FeVO4 (space group P-1)
functional: r²SCAN+U
elastic shear modulus: 19 GPa
elastic modulus: 44 GPa

monoclinic KSb2 (space group C2/m)
functional: HSE
calculated energy gap: 0.70 eV

4H-SiC (space group P63mc), Cl on C's site next to Si on C's site
functional: HSE
binding energy of the complex for Fermi level at the valence band maximum (isolated defects minus complex): -0.26 eV
binding energy of the complex for Fermi level in the middle of the gap (isolated defects minus complex): 0.04 eV
binding energy of the complex for Fermi level at the conduction band minimum (isolated defects minus complex): -0.06 eV
binding energy of the complex for neutral pair from neutral constituents (isolated defects minus complex): -0.07 eV

tetragonal Ag2CrO4 (space group I-42m)
functional: r²SCAN
nearest-neighbour Cr–O distance: 1.66 angstrom
nearest-neighbour Ag–O distance: 2.28 angstrom

monoclinic Gd3SbO3 (space group C2/m)
functional: r²SCAN
absolute value of the spin moment μ_S at the Gd site (SOC included): 6.81 μ_B

Bi6ScNb3O18 (space group P1)
functional: r²SCAN
rate of change of the band gap with pressure: -58.2 meV/GPa
calculated dE_g/d ln V: 3.96 eV
calculated volume deformation potential of the minimum direct band gap: 3.29 eV
bulk modulus: 68.1 GPa

Ba2Ca(BO3)2 (space group R-3m)
functional: r²SCAN
magnitude of C_Q(Ca): 1.24 MHz
highest NQR transition frequency for Ca: 0.267 MHz
principal EFG component V_zz at the B site: 2.69 ×10²¹ V/m²
η_Q(B): 0.00
magnitude of C_Q(B): 2.64 MHz
highest NQR transition frequency for B: 1.32 MHz

orthorhombic Ti3RuO8 (space group Immm), V_O× defect, 8m site (0.24, 0, 0.2), in the O-rich limit
functional: r²SCAN
energy of formation with atoms fixed at their unrelaxed positions: 4.83 eV
change in total magnetic moment: 0.1 μ_B